First-principles data

Within r2SCAN+rVV10, the 1L ZrSe2/RuO2(110) interface is found to have an unrelaxed W_sep of 0.350 J m⁻², an interlayer distance of 2.33 Å, a contact work function of 5.47 eV and a shift of the vacuum level caused by the 2D overlayer of 0.0583 eV.

the 1L MoS2/Al(111) interface was studied in r2SCAN+rVV10, where its unrelaxed W_sep equals 0.420 J m⁻², its interlayer distance equals 3.143 Å, its contact work function equals 4.129 eV and its shift of the vacuum level caused by the 2D overlayer equals 0.465 eV.

Within r2SCAN+rVV10, the 1L ZrS2/MoSi2(110) interface is found to have an unrelaxed W_sep of 0.910 J m⁻², an interlayer distance of 2.674 Å, a contact work function of 4.130 eV and a shift of the vacuum level caused by the 2D overlayer of 1.101 eV.

Within r2SCAN+rVV10, the 1L PtTe2/Rh(111) interface is found to have an unrelaxed W_sep of 2.040 J m⁻², an interlayer distance of 2.34 Å, a contact work function of 5.276 eV and a shift of the vacuum level caused by the 2D overlayer of -0.501 eV.

the 1L WS2/ZrN(100) interface was studied in r2SCAN+rVV10, where its unrelaxed W_sep equals 1.03 J m⁻², its interlayer distance equals 2.90 Å, its contact work function equals 2.19 eV and its shift of the vacuum level caused by the 2D overlayer equals 1.90 eV.

Within r2SCAN+rVV10, the 1L MoS2/NbN(100) interface is found to have an unrelaxed W_sep of 1.259 J m⁻², an interlayer distance of 2.758 Å, a contact work function of 3.217 eV and a shift of the vacuum level caused by the 2D overlayer of 1.258 eV.

Within r2SCAN+rVV10, the 1L ZrNCl/1T-TaSe2 interface is found to have an unrelaxed W_sep of 0.242 J m⁻², an interlayer distance of 3.33 Å and a contact work function of 4.84 eV.

Within r2SCAN+rVV10, the 1L arsenene/PtTe interface is found to have an unrelaxed W_sep of 0.331 J m⁻², an interlayer distance of 3.285 Å, a contact work function of 4.763 eV and a shift of the vacuum level caused by the 2D overlayer of -0.075 eV.

Within r2SCAN+rVV10, the 1L WSSe (S side down)/Pd(111) interface is found to have an unrelaxed W_sep of 1.268 J m⁻², an interlayer distance of 2.269 Å, a contact work function of 5.285 eV and a shift of the vacuum level caused by the 2D overlayer of -1.085 eV.

Within r2SCAN+rVV10, the 1L ZrSe2/Pt(110) interface (remark: the sheet didn't stay whole) is found to have an unrelaxed W_sep of 1.955 J m⁻², an interlayer distance of 2.066 Å, a contact work function of 5.459 eV and a shift of the vacuum level caused by the 2D overlayer of -0.291 eV.

monolayer SnS2 on ZrSiTe was studied in r2SCAN+rVV10, where its unrelaxed W_sep equals 0.248 J m⁻², its interlayer distance equals 3.48 Å, its contact work function equals 4.91 eV and its shift of the vacuum level caused by the 2D overlayer equals 0.318 eV.

the 1L PtS2/ZrSiSe interface was studied in r2SCAN+rVV10, where its unrelaxed W_sep equals 0.281 J m⁻², its interlayer distance equals 3.29 Å, its contact work function equals 4.89 eV and its shift of the vacuum level caused by the 2D overlayer equals 0.218 eV.

monolayer GeSe on W(111) was studied in r2SCAN+rVV10 (remark: the sheet didn't stay whole), where its unrelaxed W_sep equals 4.403 J m⁻² and its contact work function equals 4.213 eV.

Within r2SCAN+rVV10, the 1L WSi2N4/CuZn(110) interface is found to have an unrelaxed W_sep of 0.348 J m⁻², an interlayer distance of 3.42 Å, a contact work function of 4.86 eV and a shift of the vacuum level caused by the 2D overlayer of -0.528 eV.

Within r2SCAN+rVV10, the 1L SnSe2/Ga(010) interface (remark: the sheet didn't stay whole) is found to have an unrelaxed W_sep of 3.785 J m⁻², an interlayer distance of 1.73 Å, a contact work function of 4.820 eV and a shift of the vacuum level caused by the 2D overlayer of 0.605 eV.

monolayer Sb2Te3 on Au(100) was studied in r2SCAN+rVV10, where its unrelaxed W_sep equals 0.928 J m⁻², its interlayer distance equals 2.507 Å, its contact work function equals 5.174 eV and its shift of the vacuum level caused by the 2D overlayer equals -0.739 eV.

the 1L BiOCl/Ru(0001) interface was studied in r2SCAN+rVV10, where its unrelaxed W_sep equals 0.580 J m⁻², its interlayer distance equals 2.51 Å, its contact work function equals 5.16 eV and its shift of the vacuum level caused by the 2D overlayer equals -0.755 eV.

the 1L WSe2/graphite interface was studied in r2SCAN+rVV10, where its unrelaxed W_sep equals 0.333 J m⁻², its interlayer distance equals 3.536 Å, its contact work function equals 4.298 eV and its shift of the vacuum level caused by the 2D overlayer equals 0.207 eV.

monolayer PtTe2 on HfSiS was studied in r2SCAN+rVV10, where its unrelaxed W_sep equals 0.332 J m⁻², its interlayer distance equals 3.166 Å, its contact work function equals 4.741 eV and its shift of the vacuum level caused by the 2D overlayer equals 0.014 eV.

Within r2SCAN+rVV10, the 1L phosphorene/Zr(10-10) interface (remark: the sheet didn't stay whole) is found to have an unrelaxed W_sep of 5.752 J m⁻², an interlayer distance of 1.457 Å, a contact work function of 3.840 eV and a shift of the vacuum level caused by the 2D overlayer of 0.748 eV.

Within r2SCAN+rVV10, monolayer GeS on Ir(110) (remark: the sheet didn't stay whole) is found to have an unrelaxed W_sep of 3.823 J m⁻², an interlayer distance of 1.677 Å and a contact work function of 4.820 eV.

Within r2SCAN+rVV10, the 1L MoSi2N4/Ag(110) interface is found to have an unrelaxed W_sep of 0.427 J m⁻², an interlayer distance of 2.884 Å, a contact work function of 4.198 eV and a shift of the vacuum level caused by the 2D overlayer of -0.635 eV.

the 1L GaSe/CuZn(110) interface was studied in r2SCAN+rVV10, where its unrelaxed W_sep equals 0.339 J m⁻², its interlayer distance equals 3.17 Å, its contact work function equals 4.83 eV and its shift of the vacuum level caused by the 2D overlayer equals -0.533 eV.

Within r2SCAN+rVV10, the 1L phosphorene/Rh(111) interface (remark: the sheet didn't stay whole) is found to have an unrelaxed W_sep of 3.68 J m⁻², an interlayer distance of 1.92 Å, a contact work function of 5.19 eV and a shift of the vacuum level caused by the 2D overlayer of -0.683 eV.